Zr2Ga (I4/mcm)
functional: BEEF-vdW
unit cell volume (12 atoms): 247.0 Å³
volume per atom: 20.58 Å³